Compound	Symmetry	Method	Computed lowest direct bandgap [eV]	Hole conductivity effective mass (directional harmonic mean) [m0]
orthorhombic Ge3Si7	Imm2	HSE06	0.945	0.194